Calculated properties

crystal	functional	cell volume [Å³]	number of formula units Z
4H-cadmium(II) bromide	PET-MAD-S 1.6+D3(BJ) (machine-learned potential)	171.7	2